First-principles data

| crystal | symmetry | theory | remark | electron-phonon coupling constant λ | electrons' mean free path at 300 K [nm] |
|---|---|---|---|---|---|
| monoclinic Nb2Mo4IrGa | Pm, No. 6 | r²SCAN | doubtful | 1.089 | 1.199 |
| monoclinic Ti2NbGeSi5 | C2, No. 5 | r²SCAN | - | 0.265 | 13.80 |
| cubic PdGeTe | F-43m, No. 216 | r²SCAN | - | 0.131 | 20.40 |
| cubic MgLaCuZn | F-43m, No. 216 | r²SCAN | - | 0.457 | 5.178 |